compound  space group  method  result
C2H4LiN5O6  C2/c  HSE06  calculated E_g (direct) 4.14 eV; calculated SOC-corrected band gap 4.08 eV
Sr₃Zn₃Al₈  No. 71  r2SCAN  Drude plasma frequency 3.94 eV; √⟨v_F²⟩ 5.93 ×10⁵ m/s; electrical resistivity times electron MFP 19.9 ×10⁻¹⁶ Ω m²; lowest Drude plasma frequency 3.59 eV; maximum plasma frequency 4.27 eV; ρλ along the most favorable axis 17.1 ×10⁻¹⁶ Ω m²